Simulation summary

According to r2SCAN, the (001) face of YMg5Rh (space group Cmcm, no. 63) (top layer a half layer of Mg, then Mg and Mg) has a mean in-plane tensile surface stress of 0.6 N/m.